Computed values

Cr4CP3 in C2, 4 GPa | PBEsol+DMFT | Sommerfeld coefficient: 15.864 mJ/(mol K²)
MgBe2P2 in P-3m1 | PET-OMAD-S (machine-learned potential) | entropy at 298.15 K: 91.95 J/(mol K)
Zn3InAlO6 in R3m | r²SCAN | CV,m at 50 K: 31 J/(mol K) | CV,m at 100 K: 81 J/(mol K) | CV,m at 200 K: 163 J/(mol K) | CV,m at 298 K: 209 J/(mol K) | CV,m at 600 K: 255 J/(mol K) | CV,m at 1000 K: 267 J/(mol K)
SrAuBi in P63/mmc | r2SCAN+rVV10 | convex hull distance ΔE_hull: 0.0 meV atom⁻¹ | cohesive energy: 3.60 eV per atom | Fermi-level density of states: 0.04 per eV per atom | band value of the electronic specific heat coefficient: 0.24 mJ/(mol K²) | density: 9.33 g/cm^3 | energy of formation including the spin-orbit interaction: -0.809 eV per atom
Mo2RhNi in Pmmm | PBEsol+DMFT | Sommerfeld coefficient: 10.080 mJ/(mol K²)
Co2Ni in I4/mmm, (110) surface, 5.2 Å film | PBEsol+DMFT | Sommerfeld coefficient: 120.78 mJ/(mol K²)
RuGa2 in I4/mmm | r²SCAN | entropy at 298.15 K: 91.62 J/(mol K)
PrBO3 (praseodymium orthoborate) in C2/c | first-order quasi-harmonic phonons in HSE06 (with r2SCAN's k-mesh correction) | HSE06-calculated bulk modulus in the Reuss approximation at T = 300 K: 149.4 GPa | HSE06 mean CLTE, 300 K to 1000 K: 7.9 10⁻⁶/K | mean linear thermal expansivity αV/3 at 300 K from HSE06: 6.5 10⁻⁶/K | HSE06-calculated mean Grüneisen constant at 300 K: 1.36 | Cp(300 K) from HSE06: 80.5 J/(mol K) | rate of pressure rise with temperature at constant volume (HSE06, 300 K): 2.94 MPa/K
MnFeNi2B3 in Pnma | r2SCAN, harmonic | upper-to-lower edge frequency ratio of the lowest phonon band gap (r2SCAN, 1 if no gap): 1.2 | zero-point energy (ZPE) calculated with r2SCAN: 67.6 meV atom⁻¹ | S_vib(298 K, r2SCAN): 126.7 J/(mol K) | CV per unit volume at 298 K (r²SCAN, harmonic): 3.68 MJ/(m³·K)
La4Pt3Au in Pmm2 | r²SCAN | convex hull distance ΔE_hull: 5 meV atom⁻¹ | cohesive energy: 5.70 eV per atom | Fermi-level density of states: 0.78 per eV per atom | band value of the electronic specific heat coefficient: 14.72 mJ/(mol K²) | density: 10.73 g/cm^3 | energy of formation including the spin-orbit interaction: -1.156 eV per atom
CoNi3Se4 in P-43m | PBEsol+DMFT | Sommerfeld coefficient: 28.624 mJ/(mol K²)
MnGaCr4S8 in F-43m | r²SCAN | vib. entropy (50 K): 20 J/(mol K) | vib. entropy (100 K): 85 J/(mol K) | vib. entropy (200 K): 234 J/(mol K) | vib. entropy (298 K): 351 J/(mol K) | vib. entropy (600 K): 580 J/(mol K) | vib. entropy (1000 K): 755 J/(mol K)
LaNiCuIn2 in P4/nmm | r²SCAN | convex hull distance ΔE_hull: 58 meV atom⁻¹ | cohesive energy: 3.83 eV per atom | Fermi-level density of states: 0.68 per eV per atom | band value of the electronic specific heat coefficient: 8.05 mJ/(mol K²) | density: 7.75 g/cm^3
La2NiGa in Amm2, double counting: fixed, bands: r2scan, kelvin: 600 | r2SCAN+DMFT at 600 K with a fixed double counting | magnetic-ion character at the poorer band edge in DMFT, set to 0 if gapless or if a wide band determines the gap: 0.00 % | electronic heat capacity coefficient by DMFT: 9.32 mJ/(mol K²)
Ag4SnP10 in R3m | r²SCAN | CV,m at 50 K: 96 J/(mol K) | CV,m at 100 K: 183 J/(mol K) | CV,m at 200 K: 284 J/(mol K) | CV,m at 298 K: 326 J/(mol K) | CV,m at 600 K: 360 J/(mol K) | CV,m at 1000 K: 369 J/(mol K)
ordered Hf0.25Ti0.75Pd3 in P4/mmm | r²SCAN | convex hull distance ΔE_hull: 12 meV atom⁻¹ | cohesive energy: 5.05 eV per atom | Fermi-level density of states: 0.30 per eV per atom | band value of the electronic specific heat coefficient: 2.84 mJ/(mol K²) | density: 11.06 g/cm^3 | energy of formation including the spin-orbit interaction: -0.701 eV per atom